First-principles data

Compound; Space group; Theory; Remark; Result
Ni5FeTe4; Pc; r²SCAN; -; "maximum local magnetic moment 2.85 Bohr magnetons; saturation magnetization 0.00 T; magnitude of the spin polarisation P at the Fermi energy 0.00 %; energy gain of the FM state over the most stable alternative spin configuration -62 meV per magnetic atom"
Ti5O6; Cm; r2SCAN+U; -; "maximum local magnetic moment 1.02 Bohr magnetons; saturation magnetization 0.00 T"
CaMnF6; R-3; r²SCAN; the magnetic order is undecided; "maximum local magnetic moment 2.43 Bohr magnetons; saturation magnetization 0.32 T; energy gain of the FM state over the most stable alternative spin configuration 0.0 meV per magnetic atom"
Li2FeSnO4; I-4m2; r2SCAN+U; -; "maximum local magnetic moment 3.44 Bohr magnetons; saturation magnetization 0.00 T; energy gain of the FM state over the most stable alternative spin configuration -39.6 meV per magnetic atom"